Simulation summary

When Hf6MnAl2 [#189] is calculated with DFT (r2SCAN), the average Bader volume of Hf is 18.4 Å³, the average Bader volume of Mn is 21.2 Å³ and the average Bader volume of Al is 23.2 Å³.

When DyAl [Pm-3m] is calculated with DFT (r2SCAN), the average Bader volume of Dy is 19.1 Å³ and the average Bader volume of Al is 26.9 Å³.

We ran DFT (r2SCAN) on TeO3 [R-3c] and found that its average Bader volume of Te is 8.3 Å³ and its average Bader volume of O is 12.6 Å³.

We ran DFT (r2SCAN) on ScCo6Ge6 [Imm2] and found that its average Bader volume of Sc is 10.3 Å³, its average Bader volume of Co is 11.4 Å³ and its average Bader volume of Ge is 14.7 Å³.

We ran DFT (r2SCAN) on Y4ZnInAl2 [#166] and found that its average Bader volume of Y is 17.9 Å³, its average Bader volume of Zn is 26.2 Å³, its average Bader volume of In is 32.6 Å³ and its average Bader volume of Al is 30.9 Å³.

We ran DFT (r2SCAN) on SrBi2O4 [#80] and found that its average Bader volume of Sr is 20.3 Å³, its average Bader volume of Bi is 21.2 Å³ and its average Bader volume of O is 17.1 Å³.

When SrCo3(PO4)3 [#74] is calculated with r2SCAN+U, the average Bader volume of Sr is 17.8 Å³, the average Bader volume of Co is 8.7 Å³, the average Bader volume of P is 2.8 Å³ and the average Bader volume of O is 14.2 Å³.

We ran DFT (r2SCAN) on Ca5Al2N4 [Cmce] and found that its average Bader volume of Ca is 14.0 Å³, its average Bader volume of Al is 16.4 Å³ and its average Bader volume of N is 20.7 Å³.

We ran DFT (r2SCAN) on Pd3PtCu3 [#148] and found that its average Bader volume of Pd is 14.9 Å³, its average Bader volume of Pt is 17.3 Å³ and its average Bader volume of Cu is 11.0 Å³.

When SrAg2GeSe2S2 [C2] is calculated with DFT (r2SCAN), the average Bader volume of Ag is 21.4 Å³, the average Bader volume of Sr is 20.2 Å³, the average Bader volume of Ge is 13.6 Å³, the average Bader volume of Se is 30.5 Å³ and the average Bader volume of S is 27.9 Å³.